Simulation summary

Task: estimate the r²SCAN result for Ca₃Si [Pnma, No. 62].
Answer: ε2 at 0.5 eV excluding the intraband (Drude) term 26, ε2 at 0.75 eV excluding the intraband (Drude) term 21, ε2 at 1 eV excluding the intraband (Drude) term 15, ε2 at 1.25 eV excluding the intraband (Drude) term 12, ε2 at 1.5 eV excluding the intraband (Drude) term 18 and ε2 at 2 eV excluding the intraband (Drude) term 20

Task: estimate the r2SCAN+rVV10 result for BaBr₃ [P2₁/m, No. 11].
Answer: ε2 at 3 eV excluding the intraband (Drude) term 0.08 and ε2 at 5 eV excluding the intraband (Drude) term 0.02

Task: estimate the r²SCAN result for Mg₆Ni₂Ga [Immm, No. 71].
Answer: ε2 at 0.5 eV excluding the intraband (Drude) term 94, ε2 at 0.75 eV excluding the intraband (Drude) term 64, ε2 at 1 eV excluding the intraband (Drude) term 43, ε2 at 1.25 eV excluding the intraband (Drude) term 33, ε2 at 1.5 eV excluding the intraband (Drude) term 31 and ε2 at 2 eV excluding the intraband (Drude) term 23

Q: What does r²SCAN give for TaGa2Al [I-4m2]?
A: The ε2 at 3 eV excluding the intraband (Drude) term is 30 and the ε2 at 5 eV excluding the intraband (Drude) term is 18.

Task: estimate the r²SCAN result for YAg₂ [Imma, No. 74].
Answer: ε2 at 0.5 eV excluding the intraband (Drude) term 87, ε2 at 0.75 eV excluding the intraband (Drude) term 57, ε2 at 1 eV excluding the intraband (Drude) term 40, ε2 at 1.25 eV excluding the intraband (Drude) term 30, ε2 at 1.5 eV excluding the intraband (Drude) term 22 and ε2 at 2 eV excluding the intraband (Drude) term 8.4

Task: estimate the r²SCAN result for CoPdSb₄ [P2/m, No. 10].
Answer: ε2 at 0.5 eV excluding the intraband (Drude) term 29, ε2 at 0.75 eV excluding the intraband (Drude) term 22, ε2 at 1 eV excluding the intraband (Drude) term 18, ε2 at 1.25 eV excluding the intraband (Drude) term 24, ε2 at 1.5 eV excluding the intraband (Drude) term 29 and ε2 at 2 eV excluding the intraband (Drude) term 35

Q: What does r2SCAN+rVV10 give for Ag2AsSe2S [Cmc21]?
A: The ε2 at 0.5 eV excluding the intraband (Drude) term is 5.2, the ε2 at 0.75 eV excluding the intraband (Drude) term is 5.9, the ε2 at 1 eV excluding the intraband (Drude) term is 7.2, the ε2 at 1.25 eV excluding the intraband (Drude) term is 7.2, the ε2 at 1.5 eV excluding the intraband (Drude) term is 4.2 and the ε2 at 2 eV excluding the intraband (Drude) term is 1.6.

Q: What does r²SCAN give for Ca₃Au₂Al₉ [Immm, No. 71]?
A: The ε2 at 0.5 eV excluding the intraband (Drude) term is 50, the ε2 at 0.75 eV excluding the intraband (Drude) term is 37, the ε2 at 1 eV excluding the intraband (Drude) term is 36, the ε2 at 1.25 eV excluding the intraband (Drude) term is 30, the ε2 at 1.5 eV excluding the intraband (Drude) term is 26 and the ε2 at 2 eV excluding the intraband (Drude) term is 28.